{"formula": "1L tin monosulfide/molybdenum(111) interface", "xc": "r2SCAN+rVV10", "remark": "the sheet didn't stay whole", "unrelaxed work of adhesion [J m-2]": 3.60, "out-of-plane spacing between the 2D layer and the electrode [angstrom]": 1.44, "contact work function [eV]": 4.09, "vacuum-level shift ΔE_vac upon sheet adsorption [eV]": -0.199}